Calculated properties

| compound | space group | method | remark | result |
|---|---|---|---|---|
| LaMgAuAl2 | Imm2 | r²SCAN | - | states at Fermi level with spin-orbit coupling 0.48 per eV per atom |
| IrGe2 | Fm-3m | r²SCAN | - | states at Fermi level with spin-orbit coupling 0.40 per eV per atom |
| Ag3Pd6Ta | P2_1/m | r²SCAN | - | states at Fermi level with spin-orbit coupling 0.40 per eV per atom |
| Ga4IrPd3Sr2 | P-4m2 | r²SCAN | - | states at Fermi level with spin-orbit coupling 0.42 per eV per atom |
| Ba3Bi2Ge2 | Immm | r²SCAN+rVV10 | - | states at Fermi level with spin-orbit coupling 0.44 per eV per atom |
| InNSnY4 | Cmcm | r²SCAN | - | states at Fermi level with spin-orbit coupling 0.10 per eV per atom |
| NbWMo14 | P4/mmm | r²SCAN | - | states at Fermi level with spin-orbit coupling 0.45 per eV per atom |
| Y2AuZn | P4/mmm | r²SCAN | - | states at Fermi level with spin-orbit coupling 0.50 per eV per atom |
| N6NbNp2Pu3 | C2/m | r²SCAN | - | states at Fermi level with spin-orbit coupling 0.45 per eV per atom |
| Sr2RhIrAl4 | Amm2 | r²SCAN | - | states at Fermi level with spin-orbit coupling 0.44 per eV per atom |
| Co4MnTa | F-43m | r²SCAN | - | states at Fermi level with spin-orbit coupling 0.86 per eV per atom; cohesive energy with spin-orbit coupling 5.03 eV/atom |
| Ho5Ir3 | P6_3/mcm | r²SCAN | - | states at Fermi level with spin-orbit coupling 0.57 per eV per atom |
| La5PtZn4 | P4/mmm | r²SCAN | - | states at Fermi level with spin-orbit coupling 0.77 per eV per atom; cohesive energy with spin-orbit coupling 3.52 eV/atom |
| C3Ga3Ta4W2 | C2/c | r²SCAN | - | states at Fermi level with spin-orbit coupling 0.36 per eV per atom |
| La3Ni2Sn7 | Cmmm | r²SCAN | - | states at Fermi level with spin-orbit coupling 0.34 per eV per atom |
| MnGa2SbO8 | Cmmm | r²SCAN+U | - | states at Fermi level with spin-orbit coupling 0.19 per eV per atom |
| PaRu3 | Pm-3m | r²SCAN | - | states at Fermi level with spin-orbit coupling 1.03 per eV per atom |
| Au2Ba8NiZn | P2/m | r²SCAN | - | states at Fermi level with spin-orbit coupling 0.83 per eV per atom |
| CrCoPt2 | I4/mmm | r²SCAN | - | states at Fermi level with spin-orbit coupling 0.88 per eV per atom; cohesive energy with spin-orbit coupling 4.86 eV/atom |
| CuScSn | P6_3mc | r²SCAN | - | states at Fermi level with spin-orbit coupling 0.15 per eV per atom |
| DyMgSn | I4/mmm | r²SCAN | - | states at Fermi level with spin-orbit coupling 0.33 per eV per atom |
| Ir2Tm5 | C2/c | r²SCAN | - | states at Fermi level with spin-orbit coupling 0.74 per eV per atom |
| Sc3SnZn2 | Cmmm | r²SCAN | - | states at Fermi level with spin-orbit coupling 0.56 per eV per atom |
| Dy6FeSb2 | P-62m | r²SCAN+rVV10 | 4f levels left out | states at Fermi level with spin-orbit coupling 0.77 per eV per atom |
| AuPd14Y | P4/mmm | r²SCAN | - | states at Fermi level with spin-orbit coupling 1.28 per eV per atom |
| BaBi3 | Cmcm | r²SCAN+rVV10 | - | states at Fermi level with spin-orbit coupling 0.58 per eV per atom |
| Hf3InZn2 | P4/mmm | r²SCAN | - | states at Fermi level with spin-orbit coupling 0.75 per eV per atom |
| Au2Ca5Pd | Pbam | r²SCAN | - | states at Fermi level with spin-orbit coupling 0.54 per eV per atom |
| TaNi9Sb2 | P4/mmm | r²SCAN | - | states at Fermi level with spin-orbit coupling 0.47 per eV per atom |
| AuMgScZn | F-43m | r²SCAN | - | states at Fermi level with spin-orbit coupling 0.51 per eV per atom |
| AgPt2Y5 | I4/mcm | r²SCAN | - | states at Fermi level with spin-orbit coupling 0.87 per eV per atom |
| In8Sn | I4/mmm | r²SCAN | - | states at Fermi level with spin-orbit coupling 0.37 per eV per atom |